First-principles data

According to PBE, Mg2Ti3O8 (space group C2/m) has a unit cell volume (Z = 2) of 289.7 Å³.
At the PBEsol level, TlGeSbI₆ (space group No. 149) shows a unit cell volume of 372.0 Å³ and a number of formula units Z of 1.
According to r2SCAN+U+rVV10, Bi₂Fe₂O₅ (space group No. 9) has a unit cell volume (Z = 4) of 506.5 Å³.
At the MACE-MPA-0 (machine-learned potential) level, LaReIn₅ (space group No. 123) shows a unit cell volume (7 atoms) of 176.1 Å³ and a volume per atom of 25.15 Å³.
At the r2SCAN level, LiMg₂Pt₂Sb₂ (space group No. 115) shows a unit cell volume of 130.1 Å³, a number of atoms in the cell of 7 and a volume per atom of 18.58 Å³.
According to LDA, iron palladium (FePd) (space group No. 166) has a unit cell volume (hexagonal axes, Z = 3) of 77.05 Å³.
According to HSE06, chiolite (Na₅Al₃F₁₄) has a unit cell volume (Z = 2) of 517.9 Å³.
According to PBE, Al₂TaNbO₈ (space group No. 8) has a unit cell volume of 294.6 Å³ and a number of formula units Z of 2.
At the PBEsol level, antifluorite Mg2Ge (space group Fm-3m) shows a unit cell volume (Z = 4) of 257.7 Å³ and a volume per atom of 21.48 Å³.
According to PBEsol, SrCa₃S₄ (space group No. 123) has a unit cell volume of 187.8 Å³, a number of atoms in the cell of 8 and a volume per atom of 23.47 Å³.
At the optPBE-vdW level, TiWS₂Te₂ (space group No. 187) shows a unit cell volume of 139.3 Å³ and a number of formula units Z of 1.
According to PET-OMAD-S (machine-learned potential), alpha-cristobalite silica has a unit cell volume of 178.2 Å³ and a number of atoms in the cell of 12.
According to r2SCAN+rVV10, ZrSb (space group No. 194) has a unit cell volume (4 atoms) of 101.1 Å³.
At the r2SCAN level, Nb₃B₄ (space group No. 71) shows a unit cell volume of 146.4 Å³ and a number of formula units Z of 2.
According to PBEsol, InAl₂P₂Bi (space group No. 119) has a unit cell volume of 305.7 Å³ and a number of formula units Z of 2.
At the SevenNet-0 (machine-learned potential) level, HfCuGeSi (space group No. 129) shows a unit cell volume (8 atoms) of 126.2 Å³.
According to r2SCAN, AlGaMgS₄ (space group No. 160) has a unit cell volume (hexagonal axes) of 427.7 Å³ and a number of atoms in the cell of 21.
At the HSE06 level, CGe₁₂Si₃ (space group No. 156) shows a unit cell volume (Z = 1) of 335.7 Å³.
At the HSE06 level, Ca2La2Ru (space group P4/mmm) shows a unit cell volume (5 atoms) of 178.7 Å³.
At the r2SCAN level, La4TeS3 (space group P63/mmc) shows a unit cell volume (16 atoms) of 442.1 Å³ and a volume per atom of 27.63 Å³.
At the PW91 level, zirconium disilicide (ZrSi₂) (space group No. 11) shows a unit cell volume (Z = 2) of 101.9 Å³.
According to HSE06, β-Mg2P2O7 (space group C2/m) has a unit cell volume of 235.4 Å³ and a number of atoms in the cell of 22.
According to r2SCAN, Ni₄SnAsP₂ (space group No. 31) has a unit cell volume of 221.9 Å³ and a number of formula units Z of 2.
According to HSE06, Mg2CdS3 (space group Fdd2) has a unit cell volume (Z = 16) of 2262 Å³ and a volume per atom of 23.56 Å³.
At the r2SCAN level, Ca₂MgUS₆ (space group No. 14) shows a unit cell volume (20 atoms) of 451.2 Å³.
At the PBEsol level, CuPd₆Sb₂ (space group No. 189) shows a unit cell volume (9 atoms) of 142.2 Å³ and a volume per atom of 15.79 Å³.
According to PBEsol, TaBe₂ (space group No. 227) has a unit cell volume of 271.6 Å³ and a number of atoms in the cell of 24.
At the PBEsol level, Sc4Al3N7 (space group R3m) shows a unit cell volume (hexagonal axes) of 417.3 Å³ and a number of formula units Z of 3.
According to rev-vdW-DF2, Bi₃SbSe₂Te₄ (space group No. 6) has a unit cell volume of 323.7 Å³ and a number of formula units Z of 1.
According to PBEsol, La₆AgGa (space group No. 139) has a unit cell volume of 476.4 Å³, a number of formula units Z of 2 and a volume per atom of 29.78 Å³.
At the HSE06 level, RhPt₆Ag₃ (space group No. 156) (remark: doubtful) shows a unit cell volume (10 atoms) of 156.6 Å³.
According to PBEsol, ZrRhPdAl (space group I-4m2) has a unit cell volume (Z = 2) of 125.5 Å³.